Calculations on YNb2Ge2 (I4/mmm, no. 139) with r2SCAN yield an unscreened Drude plasma frequency ħω_p of 3.99 eV, a smallest principal Drude plasma energy ħω_p of 2.40 eV, a lowest plasmon excitation energy of 17.74 eV, a total solar absorptance of an opaque surface of 47 %, a light transmittance τ_v of a 10 nm layer of 19 % and a hyperbolic window width of 0.12 eV.

With r2SCAN+rVV10, we obtain for La6OsPt2Cl3 (C2/m) an unscreened Drude plasma frequency ħω_p of 2.45 eV, a smallest principal Drude plasma energy ħω_p of 1.19 eV, a lowest plasmon excitation energy of 11.13 eV, a total solar absorptance of an opaque surface of 59 %, a light transmittance τ_v of a 10 nm layer of 61 % and a hyperbolic window width of 0.00 eV.

With r2SCAN, we obtain for CaTiTaIr2 (I-4m2, no. 119) an unscreened Drude plasma frequency ħω_p of 3.47 eV, a smallest principal Drude plasma energy ħω_p of 3.41 eV, a lowest plasmon excitation energy of 13.16 eV, a total solar absorptance of an opaque surface of 51 %, a light transmittance τ_v of a 10 nm layer of 34 % and a hyperbolic window width of 0.00 eV.

Calculations on LaPtAl2Si (I4mm) with r2SCAN yield an unscreened Drude plasma frequency ħω_p of 3.91 eV, a smallest principal Drude plasma energy ħω_p of 3.83 eV, a lowest plasmon excitation energy of 14.69 eV, a total solar absorptance of an opaque surface of 44 %, a light transmittance τ_v of a 10 nm layer of 21 % and a hyperbolic window width of 0.00 eV.

Calculations on YAu2Al3 (C2/m, no. 12) with r2SCAN yield an unscreened Drude plasma frequency ħω_p of 3.98 eV, a smallest principal Drude plasma energy ħω_p of 2.99 eV, a lowest plasmon excitation energy of 14.51 eV, a plasmonic FOM (−Re ε/Im ε) at 633 nm of 0.01, a total solar absorptance of an opaque surface of 39 % and a light transmittance τ_v of a 10 nm layer of 24 %.

Calculations on Sc4AlN2S (P-6m2, no. 187) with r2SCAN yield an unscreened Drude plasma frequency ħω_p of 3.41 eV, a smallest principal Drude plasma energy ħω_p of 1.13 eV, a lowest plasmon excitation energy of 14.37 eV, a total solar absorptance of an opaque surface of 55 %, a light transmittance τ_v of a 10 nm layer of 36 % and a hyperbolic window width of 0.00 eV.

Calculations on V2Ru2Ge (R-3m, no. 166) with r2SCAN yield an unscreened Drude plasma frequency ħω_p of 4.09 eV, a lowest plasmon excitation energy of 20.01 eV, a total solar absorptance of an opaque surface of 43 %, a light transmittance τ_v of a 10 nm layer of 11 %, a hyperbolic window width of 0.00 eV and an average interband dielectric loss factor ε″ over the 800–2500 nm band of 26.

With r2SCAN, we obtain for Y3CuGe3 (C2/m, no. 12) an unscreened Drude plasma frequency ħω_p of 1.95 eV, a smallest principal Drude plasma energy ħω_p of 1.68 eV, a lowest plasmon excitation energy of 15.08 eV, a total solar absorptance of an opaque surface of 50 %, a light transmittance τ_v of a 10 nm layer of 26 % and a hyperbolic window width of 0.00 eV.

Calculations on Ca7Sb3N2 (Cmmm) with r2SCAN yield an unscreened Drude plasma frequency ħω_p of 1.94 eV, a smallest principal Drude plasma energy ħω_p of 1.38 eV, a lowest plasmon excitation energy of 12.81 eV, a total solar absorptance of an opaque surface of 73 %, a light transmittance τ_v of a 10 nm layer of 68 % and a hyperbolic window width of 0.10 eV.

With r2SCAN+rVV10, we obtain for SrRhBi (Pnma, no. 62) an unscreened Drude plasma frequency ħω_p of 3.20 eV, a smallest principal Drude plasma energy ħω_p of 2.73 eV, a lowest plasmon excitation energy of 12.64 eV, a total solar absorptance of an opaque surface of 49 %, a light transmittance τ_v of a 10 nm layer of 49 % and a hyperbolic window width of 0.00 eV.

Calculations on MoCrB (Pnma, no. 62) with r2SCAN yield an unscreened Drude plasma frequency ħω_p of 4.36 eV, a smallest principal Drude plasma energy ħω_p of 4.04 eV, a total solar absorptance of an opaque surface of 38 %, a light transmittance τ_v of a 10 nm layer of 18 %, a hyperbolic window width of 0.00 eV and an average interband dielectric loss factor ε″ over the 800–2500 nm band of 51.

With r2SCAN, we obtain for Y6AgS4 (Cmcm, no. 63) an unscreened Drude plasma frequency ħω_p of 2.61 eV, a smallest principal Drude plasma energy ħω_p of 1.86 eV, a lowest plasmon excitation energy of 12.81 eV, a plasmonic FOM (−Re ε/Im ε) at 633 nm of 0.70, a total solar absorptance of an opaque surface of 45 % and a light transmittance τ_v of a 10 nm layer of 53 %.